r2SCAN+rVV10 run on InSbSe4 in P2/m, at 300 kelvin finished: a-axis phonon thermal conductivity κ_ph = 0.99 W/m·K, LTC along the b-axis = 6.5 W/m·K, phonon thermal conductivity parallel to c = 5.7 W/m·K
TPSS run on CdAl2SiO6 in R3 finished: calculated min. direct gap = 3.768 eV
r2SCAN run on Mg2ZnP2 in P3m1 finished: energy of the nonpolar reference structure relative to the polar phase = 241 meV per atom
r2SCAN+rVV10 with HSE06 band edges run on Ti6O(0001) (P-31c)/SrCO3(100) (Pnma) Schottky contact (remark: this method failed a lab check: a barrier's change between two metals on one substrate) finished: n-type Schottky barrier = 1.55 eV, p-type Schottky barrier = 4.85 eV
r2SCAN run on BaCa4 in I4/m finished: EFG V_zz (Ba) = -1.74 ×10²¹ V/m², asymmetry parameter of the electric field gradient at Ba = 0.00, modulus of the barium nuclear quadrupole coupling e²Qq/h = 9.96 MHz, highest nuclear quadrupole resonance frequency of barium = 4.98 MHz, EFG V_zz (Ca) = -0.60 ×10²¹ V/m², asymmetry parameter of the electric field gradient at Ca = 0.65
the Bethe-Salpeter equation (on r2SCAN's bands) run on Li5Ag(PO4)2 in Pm, gap: G0W0 finished: BSE binding energy of the lowest singlet exciton = 1.695 eV, splitting between the lowest singlet and the lowest bright exciton = 1166 meV, energy of the first non-dark singlet exciton relative to the lowest singlet = 0.000 meV, total oscillator strength density of the lowest-lying bright exciton = 0.28 per nm³, oscillator strength of the first bright exciton along its strongest polarization direction = 0.8 per nm³, exciton singlet–triplet splitting = 693.8 meV
r2SCAN+rVV10 run on ordered Ba0.5Ca0.5As in P-6m2 finished: electron eff. mass (ab plane) = 0.78 m_e, m_e* along c = 0.10 m_e
r2SCAN+rVV10 run on TiAlN2(001) (P4/mmm) [rock salt (100)] covered by ScPt3(100) (Pm-3m) finished: work of separation (WoS) = 3.76 J/m², minimum interfacial distance = 2.43 angstrom, ΔΦ (ScPt3 relative to TiAlN2) = 2.69 eV
r2SCAN run on AuGa2 contact to Cd2SeTe(001) finished: γ_int = 0.60 J/m²
r2SCAN run on Ba2Pb2SbSe2Br in I4/mmm finished: m_e* = 0.20 m_e
PBEsol run on Co3PtGe4 in C2/m finished: Debye temperature from elastic constants = 380.7 K
r2SCAN run on CaCoAuP in P4/nmm finished: ω_p = 4.23 eV, root-mean-square Fermi velocity = 5.06 ×10⁵ m/s, product of electrical resistivity ρ and carrier mean free path λ = 15.7 ×10⁻¹⁶ Ω m², smallest intraband plasma frequency = 1.97 eV, maximum plasma frequency = 4.99 eV, electrical resistivity times electron mean free path (ρ·λ) for transport along the best axis = 11.7 ×10⁻¹⁶ Ω m²
r2SCAN with spin–orbit coupling run on CaGe3S4 in Cmcm (remark: The undoped crystal's own electrons and holes change the coefficient by 10 μV/K or more up to 10¹⁸ per cm³ at 900 K, and the second set's often at heavier doping and lower temperature too. Those values hang on the gap, and on giving electrons and holes the same relaxation time. r2SCAN usually makes a gap too narrow. HSE06 gives these bands a gap of 1.10 eV) finished: intrinsic carrier concentration at 600 K = 9.6e+15 per cm³, intrinsic carrier concentration at 900 K = 2.8e+17 per cm³
rMS-RPBEl run on Cs2GeF2Br3Cl in Fmm2 (remark: doubtful: it includes the strain energy of another functional's geometry) finished: ΔH_f = -1.6 eV per atom
HSE06 run on β-MgMoO4 in C2/m, Nb on Mo's site, site 4i at 0.27 0 0.91 finished: (0/-) level relative to the valence band maximum = 1.47 eV, (0/-) level's depth below the conduction band minimum = 3.72 eV
r2SCAN run on (011) BiMn(AsO4)2 surface in Imm2, outermost layer Mn, subsurface 2 O finished: work function = 6.9 eV
r2SCAN+rVV10 run on C6H16I4N2Pb in P21/c finished: shear modulus μ = 3.5 GPa, Young's modulus = 9.7 GPa, Poisson ratio (ν) = 0.38, mass per unit volume = 3.23 g/cm³, hydrostatic bulk modulus = 12.4 GPa, Ranganathan–Ostoja-Starzewski anisotropy index = 5.4
r2SCAN run on double perovskite LiNd2OsO6 finished: average second-order on-site IFC of Li atoms = 49 N/m, average second-order on-site IFC of Nd atoms = 200 N/m, average second-order on-site IFC of Os atoms = 656 N/m, average second-order on-site IFC of O atoms = 190 N/m
r2SCAN+D3(BJ)-ATM run on Cs2ScAlTe4 in C2 finished: ΔH_f = -1.2 eV per atom
r2SCAN+rVV10 run on In2WO5(O2) in P4/nmm finished: net magnetic moment μ = 0.0 μ_B/atom
r2SCAN+U run on Mn7CrO16 in P2/m finished: average Bader charge of Mn = 1.99 e, average Bader charge of Cr = 2.06 e, average Bader charge of O = -1.00 e
MS0 run on Zr4Fe2Pt2SbAs3 in C2 (remark: doubtful: it includes the strain energy of another functional's geometry) finished: ΔH_f = -0.9 eV per atom
r2SCAN run on Ac4CuO7 in C2/m finished: E_above_hull = 0.0 meV per atom, cohesive energy of the solid = 6.31 eV per atom, mass per unit volume = 8.94 g/cm³, spin-orbit-corrected formation energy per atom = -3.146 eV per atom
r2SCAN+U run on inverse spinel nickel gallium oxide in P4122 finished: rms vibrational amplitude of nickel in the c direction at 298 K = 0.061 angstrom, rms vibrational amplitude of nickel in a direction perpendicular to c at 298 K = 0.060 angstrom, rms vibrational amplitude of gallium in the c direction at 298 K = 0.059 angstrom, rms vibrational amplitude of gallium in a direction perpendicular to c at 298 K = 0.059 angstrom, rms vibrational amplitude of oxygen in the c direction at 298 K = 0.067 angstrom, rms vibrational amplitude of oxygen in a direction perpendicular to c at 298 K = 0.066 angstrom